Formula; Space group; System; Method; Remark; Result
Li3NbO4 (lithium orthoniobate); P2/c, no. 13; oxygen interstitial; r2SCAN with HSE06 band edges; -; "unpaired electrons (charge +3) 1; unpaired electrons (charge +2) 2; unpaired electrons (charge +1) 1; unpaired electrons (charge 0) 0.00; unpaired electrons (charge -2) 0.00"
CdSe (cadmium selenide); P63mc, no. 186; lithium-on-cadmium substitution, site 2b at 1/3 2/3 0.25; r2SCAN+rVV10 with HSE06 band edges; further charges may be stable; "unpaired electrons (charge 0) 1; unpaired electrons (charge -1) 0.00"